Simulation summary

| formula | symmetry | case | method | remark | result |
|---|---|---|---|---|---|
| Ag(111) (Fm-3m)/CaBr<sub>2</sub>(110) (Pnnm) | - | - | r2SCAN+rVV10 | - | shortest distance across 2.90 Å; interface dipole 0.139 eV |
| BiSbS<sub>3</sub> | Pnma | hafnium on the bismuth site | a hydrogen-like model (on r2SCAN+rVV10's band mass) | a hydrogen-like estimate | defect's donor level, below the conduction-band bottom 0.00 eV |
| HgGaS2 | I4/mcm | - | PBEsol+D3 | doubtful: it includes the strain energy of another functional's geometry | formation energy -0.47 eV per atom |
| TaVP | Pnma | - | DFT-r2SCAN | - | elastic constant (C44) 165 GPa; elastic constant (C55) 112 GPa; elastic constant (C66) 160 GPa |
| CuF | I4/mmm | - | r2SCAN+rVV10 | without LO-TO splitting | highest zone-center phonon 255 cm⁻¹ |
| cesium beryllium phosphate | Pnma | - | DFT-r2SCAN | - | mean Bader basin volume (Cs) 33.3 Å³; mean Bader basin volume (Be) 1.4 Å³; mean Bader basin volume (P) 2.6 Å³; mean Bader basin volume (O) 15.4 Å³ |
| BaPdS<sub>2</sub> | Cmcm | - | r2SCAN+rVV10 with HSE06 band edges | only lower bounds | p type limit above valence band -0.35 eV; n type limit below conduction band -0.44 eV |
| Zr<sub>3</sub>Rh<sub>2</sub>PtAl<sub>3</sub> | P-62m | - | DFT-r2SCAN | - | absorption of a small sphere in water (400 to 700 nm) 13 μm²/μm³; absorption of a small sphere in water (700 to 1350 nm) 4.1 μm²/μm³ |